Simulation summary

Compound & Space group & Case & Method & Result \\
\hline
tetragonal BaMnFeP$_2$ & I-4m2, tetragonal & - & DFT-r2SCAN & energy above hull 50 meV/atom; cohesive energy 4.22 eV/atom; states at Fermi level 0.27 per eV per atom; unenhanced Sommerfeld coefficient 3.20 mJ/(mol K²); density 5.11 g/cm³ \\
tetragonal FeTi$_2$Si$_2$ & P4/mbm, tetragonal & ε$_{biax}$ = +1.5% in the (100) plane & PBEsol+DMFT & electronic heat capacity coefficient γ 17.030 mJ/(mol K²) \\
Mg6IrBi2 & P-62m & - & DFT-r2SCAN & energy above hull 44 meV/atom; cohesive energy 2.73 eV/atom; states at Fermi level 0.49 per eV per atom; unenhanced Sommerfeld coefficient 10.35 mJ/(mol K²); density 6.11 g/cm³; formation energy with spin-orbit coupling -0.282 eV/atom \\
trigonal BiCoPdO$_6$ & P-31c, trigonal & - & r2SCAN+U & energy above hull 73 meV/atom; states at Fermi level 0.10 per eV per atom; unenhanced Sommerfeld coefficient 2.07 mJ/(mol K²); density 7.93 g/cm³; formation energy with spin-orbit coupling -0.833 eV/atom \\
TiWCr2 & Fm-3m & - & DFT-PBEsol & lowest optical phonon at the zone centre (negative if imaginary) 222.2 cm⁻¹; mean linear thermal expansion coefficient at 300 K 6.415 10⁻⁶/K; mean Grüneisen parameter at 300 K 1.594; heat capacity at constant pressure at 300 K 93.84 J/(mol K); entropy at 298.15 K 106.24 J/(mol K) \\
monoclinic Ag$_5$InTe$_6$ & C2/m, monoclinic & - & r2SCAN+rVV10 & energy above hull 50 meV/atom; cohesive energy 2.89 eV/atom; states at Fermi level 0.40 per eV per atom; unenhanced Sommerfeld coefficient 11.3 mJ/(mol K²); density 7.76 g/cm³; formation energy with spin-orbit coupling -0.098 eV/atom \\
orthorhombic WMo$_2$ & Cmcm, orthorhombic & - & DFT-r2SCAN & energy above hull 7 meV/atom; cohesive energy 6.41 eV/atom; states at Fermi level 0.48 per eV per atom; unenhanced Sommerfeld coefficient 3.36 mJ/(mol K²); density 13.23 g/cm³; formation energy with spin-orbit coupling 0.009 eV/atom \\
monoclinic Nb$_4$V$_2$In$_3$C$_3$ & C2/c, monoclinic & - & DFT-r2SCAN & energy above hull 23 meV/atom; cohesive energy 5.90 eV/atom; states at Fermi level 0.51 per eV per atom; unenhanced Sommerfeld coefficient 14.4 mJ/(mol K²); density 7.87 g/cm³ \\
YbPo & Fm-3m & - & r2SCAN+rVV10 & cohesive energy 3.85 eV/atom; states at Fermi level 0.28 per eV per atom; unenhanced Sommerfeld coefficient 1.32 mJ/(mol K²); density 9.65 g/cm³; formation energy with spin-orbit coupling -1.354 eV/atom \\
C15 TaCo$_2$ & Fd-3m, cubic & - & PBEsol+DMFT & electronic heat capacity coefficient γ 19.539 mJ/(mol K²) \\
tetragonal Ti$_3$Fe$_2$ & P4/mmm, tetragonal & - & DFT-r2SCAN & energy above hull 26 meV/atom; cohesive energy 4.83 eV/atom; states at Fermi level 0.51 per eV per atom; unenhanced Sommerfeld coefficient 6.00 mJ/(mol K²); density 6.26 g/cm³ \\
monoclinic NiGa$_2$CrO$_6$ & C2/c, monoclinic & - & r2SCAN+U & isochoric heat capacity (50 K) 18 J/(mol K); isochoric heat capacity (100 K) 64 J/(mol K); isochoric heat capacity (200 K) 141 J/(mol K); isochoric heat capacity (298 K) 184 J/(mol K); isochoric heat capacity (600 K) 229 J/(mol K); isochoric heat capacity (1000 K) 242 J/(mol K) \\